Computed values

## scandium zinc oxide Sc3ZnO (Pm-3m, cubic)
r²SCAN results
electron phonon coupling lambda: 0.20
three lowest branches share of lambda: 12 %
superconducting temperature: 0.00 K
superconducting temperature anisotropic: 0.00 K
Sommerfeld coefficient with phonon enhancement: 6.0 mJ/(K² mol of formula units)
states of both spins at Fermi level: 0.42 per eV per atom

## In3Al2N3P2 (Cm), (010) surface, 5.4 Å film
HSE results
surface electron affinity: 4.08 eV

## Cu16Zn8Sn7TaPTe7Se24 (Cm)
HSEsol results
calculated band gap: 0.84 eV

## uranium molybdenum oxide UMoO5 (Pcca, orthorhombic), at 600 kelvin
r2SCAN+U results
lattice thermal conductivity (a): 3.6 W/(m K)
lattice thermal conductivity (b): 4.9 W/(m K)
lattice thermal conductivity (c): 2.7 W/(m K)

## PtIn6Ge2O9 (Fm-3m, cubic)
r²SCAN results
mean linear thermal expansion (1000 K): 10.9 ppm/K
mean linear thermal expansion (1300 K): 11.0 ppm/K

## SrSO3 (Pnma, orthorhombic)
r²SCAN results
electrons per atom (filled shells, S 3p): 2.1
band centre from the valence band top (filled shells, S 3p): -5.26 eV
electrons per atom (filled shells, O 2p): 5.0
band centre from the valence band top (filled shells, O 2p): -3.32 eV

## CuGeAsSe (R3m)
r²SCAN results
zero point swelling: 0.45 % of volume
volume at 300 K: 21.95 Å³/atom
density at 300 K: 5.49 g/cm³
static bulk modulus: 70 GPa
bulk modulus at 0 K: 69 GPa
bulk modulus at 300 K: 67 GPa

## Ti6PtSn2 intermetallic (P-62m, hexagonal), Pb-on-Sn substitution (PbSn), substitution level 1/6
GGA-PBEsol results
density of states within about 0.4 eV of the Fermi level: 1.067 states/eV per atom

## barium strontium tungsten oxide BaSrW2O8 (I-4m2, tetragonal)
r²SCAN results
electron Frohlich coupling: 4.10
electron polaron binding: 172 meV
electron polaron mass: 2.9 m_e
mean longitudinal polar phonon: 40 meV

## In2B2N2SbAs (Cm, monoclinic)
r²SCAN results
lowest optical phonon at the zone centre (negative if imaginary): 77.68 cm⁻¹

## KNaTiS3 (Cmcm)
r2SCAN+rVV10 results
electron density of states mass: 1.4 m_e
effective density of conduction states at 300 K: 4.3e+19 per cm³
distance to the next conduction band: 0.68 eV
hole mass: 1.3 m_e
hole density of states mass: 3.8 m_e
effective density of valence states at 300 K: 1.8e+20 per cm³

## magnesium oxide MgO, vacant Mg site complexed with a Ti-on-Mg substitution (VMg–TiMg)
HSE results
binding energy (positive if they attract) (Ti_Mg(+2) + v_Mg(0) → Ti_Mg–v_Mg(+2)): 0.64 eV
binding energy (positive if they attract) (Ti_Mg(+2) + v_Mg(-1) → Ti_Mg–v_Mg(+1)): 1.33 eV
binding energy (positive if they attract) (Ti_Mg(+2) + v_Mg(-2) → Ti_Mg–v_Mg(0)): 1.96 eV
binding energy (positive if they attract) (Ti_Mg(+1) + v_Mg(-2) → Ti_Mg–v_Mg(-1)): 1.06 eV
binding energy (positive if they attract) (Ti_Mg(0) + v_Mg(-2) → Ti_Mg–v_Mg(-2)): 0.17 eV